Simulation summary

| crystal | symmetry | case | method | remark | result |
|---|---|---|---|---|---|
| monoclinic C14H14N8S4 | P2_1/c | - | r2SCAN+rVV10 shifted to the HSE06 gap | - | n (E ∥ b, λ = 589 nm) 1.95; RI at 589 nm (vibration direction 51° from a) 1.95; principal refractive index at 589 nm (axis inclined 36° to c) 2.09 |
| rhombohedral CsYSe2 | R-3m | - | PET-OMAD-S (machine-learned potential) | without LO-TO splitting | ω_max(Γ) 207 cm⁻¹ |
| orthorhombic Ba2Pd3Ga | Cmcm | - | r2SCAN | - | electric field gradient V_zz at Ba -5.64 ×10²¹ V/m²; EFG asymmetry parameter η at the Ba site 0.17; magnitude of e²qQ/h at the Ba site 32.2 MHz; highest Ba NQR frequency 16.2 MHz; electric field gradient V_zz at Ga 7.22 ×10²¹ V/m²; EFG asymmetry parameter η at the Ga site 0.31 |
| trigonal BaPdTeO6 | P312 | F on the O site (F_O) | r2SCAN with HSE06 band edges | - | unpaired electron count at charge +1 0.00; unpaired electron count at charge 0 1; unpaired electron count at charge -1 0.00 |
| rubidium silver sulfide (RbAg3S2) | C2/m | dysprosium dopant on a silver site, 4i, frac. coords. 0.4 0 0.35, growth conditions minimizing the defect's E_form | r2SCAN with HSE06 band edges | further charges may be stable | energy of defect formation with the Fermi level at the gap centre 1.59 eV |
| Be2CuInS4 | I-42m | on the lattice of Be2CuGaS4 | PBEsol | - | lowest zone-center optical phonon frequency (negative if imaginary) 111.6 cm⁻¹; relative permittivity ε_r (electronic contribution, averaged over directions) 7.043; direction-averaged n(0) 2.654; birefringence (n_e − n_o) 0.021 |
| CH/MoS2 heterobilayer | - | - | r2SCAN+rVV10 with HSE06 band edges | - | conduction band offset (top layer relative to the bottom layer) 3.10 eV |
| tetragonal SrCo2B2 | I4/mmm | - | r2SCAN | - | shear modulus μ 75.3 GPa; Young's modulus E 184 GPa; Poisson's ratio 0.22; ρ_calc 5.53 g/cm3; bulk modulus of elasticity 105 GPa; universal anisotropy index A^U 1.1 |